formula, space group, theory, result
trigonal RbBiMgPdO6, P312, "PBEsol, quasi-harmonic to first order", mean linear thermal expansion at 300 K by PBEsol 16.2 10⁻⁶/K; mean Grüneisen parameter at 300 K by PBEsol 0.93; thermal pressure coefficient at 300 K by PBEsol 1.75 MPa/K; thermal expansion along a at 300 K by PBEsol 7.7 10⁻⁶/K; thermal expansion along b at 300 K by PBEsol 7.7 10⁻⁶/K; thermal expansion along c at 300 K by PBEsol 33.0 10⁻⁶/K
half-Heusler TiPtGe, F-43m, "PBEsol, quasi-harmonic to first order", mean linear thermal expansion at 300 K by PBEsol 7.1 10⁻⁶/K; mean linear thermal expansion from 300 to 1000 K by PBEsol 7.5 10⁻⁶/K; mean Grüneisen parameter at 300 K by PBEsol 1.59; thermal pressure coefficient at 300 K by PBEsol 3.51 MPa/K
tetragonal TbNi2As2, P4/nmm, "PBEsol, quasi-harmonic to first order", mean linear thermal expansion at 300 K by PBEsol 12.5 10⁻⁶/K; mean linear thermal expansion from 300 to 1000 K by PBEsol 13.1 10⁻⁶/K; mean Grüneisen parameter at 300 K by PBEsol 2.03; thermal pressure coefficient at 300 K by PBEsol 5.14 MPa/K
cubic Pt3Ga7, Im-3m, "PBEsol, quasi-harmonic to first order", mean linear thermal expansion at 300 K by PBEsol 10.7 10⁻⁶/K; mean linear thermal expansion from 300 to 1000 K by PBEsol 11.1 10⁻⁶/K; mean Grüneisen parameter at 300 K by PBEsol 1.71; thermal pressure coefficient at 300 K by PBEsol 4.06 MPa/K